Simulation summary

r²SCAN+rVV10 predicts that ThPrAsTe in R3m has a unit cell volume (hexagonal axes, 12 atoms) of 356.9 Å³. r2SCAN predicts that the Co-Ni compound Co25Ni4 in I-43m has a unit cell volume of 629.3 Å³, a number of formula units Z of 2 and a volume per atom of 10.85 Å³. BLYP predicts that ScCsSSe in R3m has a unit cell volume (hexagonal axes) of 356.1 Å³ and a number of formula units Z of 3. r2SCAN gives K3PrO3 in C2/m a unit cell volume (Z = 4) of 638.1 Å³ and a volume per atom of 22.79 Å³. PBEsol gives the Zr-Fe-Co compound Zr4FeCo in I422 a unit cell volume of 214.5 Å³ and a number of atoms in the cell of 12. r2SCAN gives the Sc-Zr-Au compound ScZrAu2 in Pm a unit cell volume (4 atoms) of 80.80 Å³ and a volume per atom of 20.20 Å³. r2SCAN gives the potassium bismuth oxide KBiO2 in C2/c a unit cell volume (16 atoms) of 305.6 Å³. PBEsol gives Pb2Si3Ge5 in R3m a unit cell volume (hexagonal axes) of 750.3 Å³ and a number of formula units Z of 3. r²SCAN+D3(BJ)-ATM predicts that the magnesium silver tin selenide MgAg2SnSe4 in P-42m has a unit cell volume (Z = 1) of 216.1 Å³ and a volume per atom of 27.01 Å³. rev-vdW-DF2 predicts that the indium gallium selenide InGaSe2 in Cm has a unit cell volume of 202.0 Å³ and a number of formula units Z of 2. r2SCAN gives G-phase Al16Co7Zr6 a unit cell volume of 1730 Å³, a number of formula units Z of 4 and a volume per atom of 14.91 Å³. MACE-MPA-0+D3(BJ) (machine-learned potential) predicts that Y2OSe2 in Pnma has a unit cell volume of 428.8 Å³ and a number of atoms in the cell of 20.